Q: What does r2SCAN+rVV10 give for CaAg2SiSe4 (I222)?
A: The bulk modulus K is 44 GPa.

Task: estimate the PET-OMAD-S (machine-learned potential) result for beta-brass (CuZn) (Pm-3m) (-1.5% biaxial strain in the (111) plane).
Answer: lowest zone-center optical phonon frequency (negative if imaginary) 200.0 cm⁻¹

Task: estimate the r2SCAN+rVV10 with HSE06 band edges result for orthorhombic CaTi2O4 (001)/hexagonal InGaO3 (0001) (remark: this method failed a lab check: a barrier's change between two metals on one substrate).
Answer: barrier height ΦBn -0.58 eV and barrier height ΦBp 3.88 eV

Q: What does r2SCAN+rVV10 shifted to the HSE06 gap give for NaBa2AcTe4 (P2/m)?
A: The n(589 nm) at 43° from the a axis is 2.63, the refractive index along the b axis at 589 nm is 2.66 and the refractive index at 589 nm at 24° to the c axis is 2.72.

Task: estimate the DFT-r2SCAN result for Ba2Pt4Ga3Sb (P-4m2).
Answer: average volume per atom 22 A^3/atom

Task: estimate the r2SCAN+rVV10 result for BiAlS2 (P3m1).
Answer: spectral width of the indefinite-permittivity range 1.32 eV and avg. Im ε_inter for λ from 800 to 2500 nm 0.01

Q: What does DFT-r2SCAN give for Sc3Co2Ga4 (C2/m)?
A: The Bader partial charge averaged over Sc sites is 1.55 e, the Bader partial charge averaged over Co sites is -0.70 e and the Bader partial charge averaged over Ga sites is -0.81 e.

Task: estimate the DFT-r2SCAN result for Y2Cu2GeSi (P-6m2).
Answer: C11 215 GPa, C12 57.6 GPa, C13 65.7 GPa, C33 115 GPa and C44 60.3 GPa

Task: estimate the DFT-r2SCAN result for CrTi3S6 (R-3).
Answer: C15 -3.9 GPa

Q: What does DFT-r2SCAN give for Sn-119 Moessbauer spectrometry of IrAuSn2 (P-3m1)?
A: The Sn isomer shift relative to CaSnO3 or SnO2 is 1.81 mm/s, the Sn Mössbauer ΔEQ is -0.79 mm/s, the electric field gradient Vzz at Sn is 9.56 ×10²¹ V/m² and the asymmetry parameter η of the Sn EFG tensor is 0.00.

Q: What does DFT-r2SCAN give for Ca2SF2 (P-3m1) (at 600 K)?
A: The a-axis phonon thermal conductivity κph is 2.9 W/(m K), the b-axis lattice thermal conductivity is 2.9 W/(m K) and the c-axis lattice thermal conductivity is 3.7 W/(m K).

Q: What does r2SCAN + SOC give for electrons in KCaP3O9 (P-6c2)?
A: The thermopower S with 1e+18 carriers/cm³ at 600 K is -504 uV/K, the thermopower S with 1e+19 carriers/cm³ at 600 K is -308 uV/K and the thermopower S with 1e+20 carriers/cm³ at 600 K is -134 uV/K.

Task: estimate the MACE-MPA-0+D3(BJ) (machine-learned potential) result for a 2D sheet of HfSn3S4Se4 (Cm) (1 layer).
Answer: cleaving energy 0.4 J/m^2

Task: estimate the DFT-r2SCAN result for Hf3NiPd3As4 (Pm) (remark: metallic, and in good metals electrons carry most of the heat).
Answer: Pugh's ratio B/G 2.40, longitudinal sound velocity vL 4.55 km/s, speed of sound (transverse waves) 2.35 km/s, average sound speed v_avg 2.64 km/s, Debye temperature θD 302 K and lower limit of lattice thermal conductivity 0.76 W/(m K)

Q: What does DFT-r2SCAN give for YSc3(BO3)4 (P-1) (at 300 K)?
A: The upper cut-off frequency enclosing 50% of the integrated spectral thermal conductivity κ(ω) is 93 cm⁻¹ and the upper cut-off frequency enclosing 90% of the integrated spectral thermal conductivity κ(ω) is 241 cm⁻¹.

Q: What does r2SCAN+rVV10 give for La6Sb2AsSe3 (C2/m)?
A: The ΔHf is -2.0 eV/atom.